Calculated properties

## V5Ge3 (P63/mcm), -2% uniaxial strain along [1-100]
PBEsol+DMFT results
Sommerfeld parameter γ: 29.912 mJ/(mol K²)

## ordered Ga$_2$S$_2$Te$_{0.5}$Se$_{0.5}$ (No. 44)
r²SCAN results
heat capacity at 300 K under constant pressure: 113.60 J/(mol K)
S_298.15: 161.40 J/(mol K)

## Mn$_2$FeRh$_3$ (No. 123)
r²SCAN results
energy above the convex hull: 6 meV per atom
cohesive energy: 4.95 eV atom⁻¹
DOS at E$_F$: 0.64 per eV per atom
unrenormalized Sommerfeld coefficient γ$_0$: 9.06 mJ/(mol K²)
mass density: 9.52 g/cm³

## Cr$_4$Ga$_2$CN (No. 164)
r²SCAN results
energy above the convex hull: 23 meV per atom
cohesive energy: 4.28 eV atom⁻¹
DOS at E$_F$: 0.48 per eV per atom
unrenormalized Sommerfeld coefficient γ$_0$: 9.12 mJ/(mol K²)
mass density: 6.66 g/cm³

## Co10Ge3O16 (R-3m)
r2SCAN+U results
vibrational contribution to the entropy at 50 K: 20 J/(mol K)
vibrational contribution to the entropy at 100 K: 107 J/(mol K)
vibrational contribution to the entropy at 200 K: 331 J/(mol K)
vibrational contribution to the entropy at 298 K: 534 J/(mol K)
vibrational contribution to the entropy at 600 K: 972 J/(mol K)
vibrational contribution to the entropy at 1000 K: 1325 J/(mol K)

## SrCa4Mg (P4/mmm)
r²SCAN results
energy above the convex hull: 22 meV per atom
cohesive energy: 1.99 eV atom⁻¹
DOS at E$_F$: 1.07 per eV per atom
unrenormalized Sommerfeld coefficient γ$_0$: 15.18 mJ/(mol K²)
mass density: 1.82 g/cm³

## Mg$_{12}$In$_5$Ga$_2$ (No. 12)
r²SCAN results
energy above the convex hull: 76 meV per atom
cohesive energy: 2.08 eV atom⁻¹
DOS at E$_F$: 0.33 per eV per atom
unrenormalized Sommerfeld coefficient γ$_0$: 14.8 mJ/(mol K²)
mass density: 3.92 g/cm³

## La$_5$CoSn (No. 123)
r²SCAN results
energy above the convex hull: 74 meV per atom
cohesive energy: 4.23 eV atom⁻¹
DOS at E$_F$: 0.87 per eV per atom
unrenormalized Sommerfeld coefficient γ$_0$: 14.42 mJ/(mol K²)
mass density: 6.86 g/cm³
E$_{form}$ (SOC): -0.282 eV atom⁻¹

## ordered Mg$_{0.75}$Cd$_{0.25}$Te (No. 115)
r2SCAN+rVV10, harmonic, at constant volume results
C$_v$ (r2SCAN, harmonic, T = 298 K): 47.2 J/(mol K)

## PbNbO3 (Pm-3m), on the lattice of BaNbO3
PBEsol+DMFT results
Sommerfeld parameter γ: 5.905 mJ/(mol K²)

## RbPbBi (No. 44)
r2SCAN+rVV10 results
energy above the convex hull: 0.0 meV per atom
cohesive energy: 2.54 eV atom⁻¹
DOS at E$_F$: 0.19 per eV per atom
unrenormalized Sommerfeld coefficient γ$_0$: 1.32 mJ/(mol K²)
mass density: 7.45 g/cm³
E$_{form}$ (SOC): -0.399 eV atom⁻¹

## SrY2O4 (Pnma)
a learned potential, quasi-harmonic to first order, at constant pressure, without any electrons' part, on a structure that the potential relaxed and DFT didn't results
constant-pressure heat capacity at 300 K from a machine-learning potential: 147.0 J/(mol K)

## Ta$_2$NiRh (No. 99)
r²SCAN results
energy above the convex hull: 31 meV per atom
cohesive energy: 6.88 eV atom⁻¹
DOS at E$_F$: 0.47 per eV per atom
unrenormalized Sommerfeld coefficient γ$_0$: 4.44 mJ/(mol K²)
mass density: 14.41 g/cm³
E$_{form}$ (SOC): -0.386 eV atom⁻¹

## PtRhCo$_8$ (No. 83), +2% biaxial strain in the (001) plane
PBEsol+DMFT results
Sommerfeld parameter γ: 167.3 mJ/(mol K²)

## HfCr2N (P4/nmm), on the lattice of HfV2N
PBEsol+DMFT results
Sommerfeld parameter γ: 10.820 mJ/(mol K²)

## SnSSe (No. 24)
r²SCAN results
lowest zone-center optical phonon frequency (negative if imaginary): 42.59 1/cm
α$_V$/3 (300 K): 15.20 ×10⁻⁶ K⁻¹
macroscopic Grüneisen parameter at 300 K: 0.432
heat capacity at 300 K under constant pressure: 70.05 J/(mol K)
S_298.15: 114.90 J/(mol K)

## Ca2Mn2P2N (C2/m)
r²SCAN results
energy above the convex hull: 3 meV per atom
cohesive energy: 4.24 eV atom⁻¹
DOS at E$_F$: 0.19 per eV per atom
unrenormalized Sommerfeld coefficient γ$_0$: 3.08 mJ/(mol K²)
mass density: 3.70 g/cm³

## MgCd2Sn (P4/mmm)
GGA-PBEsol results
lowest zone-center optical phonon frequency (negative if imaginary): 60.60 1/cm
α$_V$/3 (300 K): 27.00 ×10⁻⁶ K⁻¹
macroscopic Grüneisen parameter at 300 K: 2.361
heat capacity at 300 K under constant pressure: 104.32 J/(mol K)
S_298.15: 192.60 J/(mol K)

## SrFe$_3$Ge$_2$ (No. 194)
r²SCAN results
energy above the convex hull: 61 meV per atom
cohesive energy: 4.16 eV atom⁻¹
DOS at E$_F$: 0.55 per eV per atom
unrenormalized Sommerfeld coefficient γ$_0$: 7.74 mJ/(mol K²)
mass density: 6.26 g/cm³

## bismuth niobate (BiNbO4) (No. 52)
r²SCAN results
vibrational contribution to the entropy at 50 K: 13.8 J/(mol K)
vibrational contribution to the entropy at 100 K: 41.4 J/(mol K)
vibrational contribution to the entropy at 200 K: 94.2 J/(mol K)
vibrational contribution to the entropy at 298 K: 136.8 J/(mol K)
vibrational contribution to the entropy at 600 K: 228.0 J/(mol K)
vibrational contribution to the entropy at 1000 K: 301.2 J/(mol K)
experiment: BiNbO4 (phase not stated): standard entropy = 147.9 J/(mol K) (298.15 K, low-temperature heat capacity)

## YNi$_2$P$_2$ (No. 164)
PBEsol+DMFT results
Sommerfeld parameter γ: 9.450 mJ/(mol K²)

## ordered LaNi$_2$As$_{0.5}$P$_{1.5}$ (No. 115)
r²SCAN results
energy above the convex hull: 63 meV per atom
cohesive energy: 4.96 eV atom⁻¹
DOS at E$_F$: 0.38 per eV per atom
unrenormalized Sommerfeld coefficient γ$_0$: 4.50 mJ/(mol K²)
mass density: 7.15 g/cm³

## ScPdPtAu (No. 119)
r²SCAN results
energy above the convex hull: 41 meV per atom
cohesive energy: 5.19 eV atom⁻¹
DOS at E$_F$: 0.30 per eV per atom
unrenormalized Sommerfeld coefficient γ$_0$: 2.84 mJ/(mol K²)
mass density: 13.66 g/cm³
E$_{form}$ (SOC): -0.877 eV atom⁻¹

## Ag5Mn2Cl12 (C2/m)
r2SCAN+U results
energy above the convex hull: 28 meV per atom
DOS at E$_F$: 0.42 per eV per atom
unrenormalized Sommerfeld coefficient γ$_0$: 19.0 mJ/(mol K²)
mass density: 3.96 g/cm³

## BaAg$_2$Si$_2$ (No. 129)
r²SCAN results
energy above the convex hull: 154 meV per atom
cohesive energy: 3.58 eV atom⁻¹
DOS at E$_F$: 0.43 per eV per atom
unrenormalized Sommerfeld coefficient γ$_0$: 5.05 mJ/(mol K²)
mass density: 6.19 g/cm³

## Y$_3$CrC$_3$ (No. 63)
r²SCAN results
energy above the convex hull: 0.0 meV per atom
cohesive energy: 5.95 eV atom⁻¹
DOS at E$_F$: 0.32 per eV per atom
unrenormalized Sommerfeld coefficient γ$_0$: 5.25 mJ/(mol K²)
mass density: 5.18 g/cm³

## CsCl-type YAg
GGA-PBEsol results
α$_V$/3 (300 K): 12.75 ×10⁻⁶ K⁻¹
macroscopic Grüneisen parameter at 300 K: 1.608
heat capacity at 300 K under constant pressure: 50.82 J/(mol K)
S_298.15: 94.60 J/(mol K)

## LuCuO2 (P63/mmc)
GGA-PBEsol results
heat capacity at 300 K under constant pressure: 81.52 J/(mol K)
S_298.15: 107.36 J/(mol K)
long-wavelength index of refraction (isotropic average): 2.281
birefringence (n$_e$ − n$_o$): -0.153

## Zr$_4$NbRu$_5$ (No. 123)
r²SCAN results
energy above the convex hull: 23 meV per atom
cohesive energy: 6.68 eV atom⁻¹
DOS at E$_F$: 0.40 per eV per atom
unrenormalized Sommerfeld coefficient γ$_0$: 9.5 mJ/(mol K²)
mass density: 9.43 g/cm³

## YMgFe (C2/m)
r²SCAN results
energy above the convex hull: 157 meV per atom
cohesive energy: 3.42 eV atom⁻¹
DOS at E$_F$: 0.70 per eV per atom
unrenormalized Sommerfeld coefficient γ$_0$: 4.92 mJ/(mol K²)
mass density: 4.18 g/cm³

## ZrCr$_2$Al$_4$ (No. 139)
r²SCAN results
energy above the convex hull: 68 meV per atom
cohesive energy: 4.19 eV atom⁻¹
DOS at E$_F$: 0.16 per eV per atom
unrenormalized Sommerfeld coefficient γ$_0$: 2.66 mJ/(mol K²)
mass density: 4.53 g/cm³

## BaLa2FeN4 (Cmcm)
r²SCAN results
energy above the convex hull: 86 meV per atom
cohesive energy: 5.22 eV atom⁻¹
DOS at E$_F$: 0.08 per eV per atom
unrenormalized Sommerfeld coefficient γ$_0$: 1.52 mJ/(mol K²)
mass density: 6.17 g/cm³